{"formula": "Al2Te3", "sg": "R-3c", "xc": "LDA", "unit cell volume (hexagonal axes) [Å³]": 782.0, "number of formula units Z": 6}
{"formula": "monoclinic In6S7", "sg": "P2_1/m, monoclinic", "xc": "r2SCAN", "unit cell volume [Å³]": 608.9, "number of atoms in the cell": 26, "volume per atom [Å³]": 23.42}
{"formula": "AlP", "sg": "P63/mmc", "xc": "rev-vdW-DF2", "unit cell volume [Å³]": 100.3, "number of formula units Z": 2}
{"formula": "monoclinic Cu2ZnSiTe3S", "sg": "Cm, monoclinic", "xc": "r2SCAN", "unit cell volume [Å³]": 386.7, "number of formula units Z": 2, "volume per atom [Å³]": 24.17}
{"formula": "H8Si12C4O23F2", "sg": "P1", "xc": "r2SCAN", "unit cell volume [Å³]": 613.0, "number of formula units Z": 1, "volume per atom [Å³]": 12.51}
{"formula": "tetragonal DyNi2Si2", "sg": "I4/mmm, tetragonal", "xc": "r2SCAN", "conventional cell volume (Z = 2) [Å³]": 147.1}
{"formula": "orthorhombic KRa2LaO4", "sg": "Cmmm, orthorhombic", "xc": "r2SCAN", "volume of the conventional unit cell (16 atoms) [Å³]": 340.5}
{"formula": "monoclinic TiPt3Cu2", "sg": "P2/m, monoclinic", "xc": "PET-OMAD-S (machine-learned potential)", "unit cell volume (Z = 1) [Å³]": 82.43}
{"formula": "NaCl-type LaTe", "xc": "r2SCAN", "volume of the unit cell (Z = 4) [Å³]": 273.9}
{"formula": "tetragonal VMn2Ge", "sg": "P4/mmm, tetragonal", "xc": "OFR2", "volume of the conventional unit cell (4 atoms) [Å³]": 46.63}
{"formula": "tetragonal SrFe2B2O6", "sg": "I4/mcm, tetragonal", "xc": "PBE+U", "unit-cell volume (44 atoms) [Å³]": 592.7, "volume per atom [Å³]": 13.47}
{"formula": "hexagonal MoSeTe", "sg": "P6_3mc, hexagonal", "xc": "rev-vdW-DF2", "conventional cell volume [Å³]": 136.5, "number of atoms in the cell": 6}
{"formula": "rhombohedral BaIn2P2", "sg": "R-3m, rhombohedral", "xc": "PBEsol", "unit cell volume (hexagonal axes, 15 atoms) [Å³]": 408.9}
{"formula": "hexagonal Ba3LaAu2Ga6", "sg": "P6/mmm, hexagonal", "xc": "r2SCAN", "unit cell volume [Å³]": 329.5, "number of formula units Z": 1}
{"formula": "trigonal InGaSb2", "sg": "P3m1, trigonal", "xc": "LDA", "conventional cell volume [Å³]": 123.0, "number of formula units Z": 1}
{"formula": "monoclinic K3RbIn2Sb2", "sg": "Pm, monoclinic", "xc": "MACE-MPA-0 (machine-learned potential)", "volume of the unit cell [Å³]": 310.2, "number of formula units Z": 1}